DFT results

Calculations on SrAs$_2$O$_6$ in No. 162 with PBE yield a volume of 13.0 Å³/atom.